Computed values

Task: estimate the r2SCAN result for LaCo5Zn7 (Imm2).
Answer: ΔE_hull 71 meV/atom, atomisation energy per atom 3.04 eV per atom, N(E_F) 0.49 per eV per atom, band-structure Sommerfeld coefficient γ_band 15.1 mJ/(mol K²) and crystal density 7.98 g/cm3